According to r²SCAN, Gd3PSe3 in Pm-3m (temperature: 300) has a relative weight of four-phonon processes in the scattering of heat-conducting phonons at room temperature (r2SCAN Boltzmann transport) of 9.1 % and a thermal-conductivity-weighted median phonon mean free path at room temperature from r2SCAN BTE calculations of 46.2 nm.